Simulation summary

Compound; Space group; Method; Result
cubic double perovskite BYNO; -; r2SCAN; volume of the conventional unit cell (Z = 4) 605.6 Å³
LaYCo; Immm, no. 71; PBEsol; "cell volume V 295.2 Å³; number of atoms in the cell 12"
LaAu; Pnma, no. 62; revTPSS; cell volume V (8 atoms) 215.3 Å³
NaLi₂NbO₄; Pnma, no. 62; HSE06; "cell volume V 404.8 Å³; number of atoms in the cell 32"
Rb₂Yb₂BiP; P4mm, no. 99; r²SCAN+rVV10; "unit-cell volume 217.9 Å³; number of atoms in the cell 6"
Ba₂Pt₃O₈; C2/m, no. 12; r2SCAN; "volume of the conventional unit cell 399.1 Å³; number of formula units Z 2; volume per atom 15.35 Å³"
ScPd₂Cu; I4/mmm, no. 139; MACE-MPA-0 (machine-learned potential); "unit-cell volume 125.8 Å³; number of atoms in the cell 8"
AlBAs₂; P-4m2, no. 115; r2SCAN; "volume of the conventional unit cell 72.62 Å³; number of atoms in the cell 4"
Ba₂ZnS₃; Pnma, no. 62; r²SCANh; cell volume (24 atoms) 645.8 Å³
TiNb₂WCo₂; I4mm, no. 107; PBEsol; "unit cell volume 346.3 Å³; number of atoms in the cell 24"
Ti₂MoSi; Ama2, no. 40; r2SCAN; unit cell volume (16 atoms) 239.8 Å³
SrHfSb₂S₂; P4mm, no. 99; PET-OMAD-S (machine-learned potential); cell volume V (Z = 1) 142.4 Å³